SrHgGeSe₄ [Ama2] by r2SCAN meta-GGA → refractive index na (E ∥ a) 2.382, refractive index for light polarized along the b axis 2.551, nc 2.851
potassium trisulfide [Cmc2₁] by r2SCAN meta-GGA → refractive index na (E ∥ a) 2.167, refractive index for light polarized along the b axis 1.768, nc 1.942
NaNbS₆ [Cc] by r2SCAN meta-GGA → index of refraction (polarization at polar angle 85° from z, azimuth 0° from x) 2.237, refractive index for light polarized along the b axis 2.266, index of refraction (polarization at polar angle 5° from z, azimuth 180° from x) 2.735
Zn₂OS [I-42d] by r2SCAN meta-GGA → ordinary refractive index 2.269, nc 2.280
SrYCoO₄ [I4mm] by r2SCAN and r2SCAN+U → ordinary refractive index 2.453, nc 2.333
chalcopyrite zinc germanium nitride by r2SCAN meta-GGA → ordinary refractive index 2.367, nc 2.378; vs experiment: ZnGeN2 (Pna21): refractive index = 2.34 (film, at 632.8 nm, in the basal plane, TM guided mode, assumed to be n_y), refractive index = 2.46 (film, at 632.8 nm, along c, ellipsometry)
Nb₂FeNiSn₂ [I-42d] by r2SCAN meta-GGA → ordinary refractive index 4.909, nc 4.955
In₂Te₂Se [Cc] by r2SCAN meta-GGA → refractive index for light polarized along the b axis 2.804, index of refraction (polarization at polar angle 44° from z, azimuth 0° from x) 2.835, index of refraction (polarization at polar angle 46° from z, azimuth 180° from x) 2.888
Ba2ZnGe2OS6 [P-421m] by r2SCAN meta-GGA → ordinary refractive index 2.088, nc 2.131
MgZn3Te4 [I-42m] by r2SCAN meta-GGA → ordinary refractive index 2.647, nc 2.640
Sb₂TeS₂ [R3m] by r2SCAN meta-GGA → ordinary refractive index 4.952, nc 3.561
LaBiF₆ [Amm2] by r2SCAN meta-GGA → refractive index na (E ∥ a) 1.751, refractive index for light polarized along the b axis 1.778, nc 1.703